Compound	Symmetry	Functional	Result
HfV3C4	Pmm2	r2SCAN	conventional cell volume 98.44 Å³; number of atoms in the cell 8
MgCdSe2	I-42d	r2SCAN	conventional cell volume (16 atoms) 440.2 Å³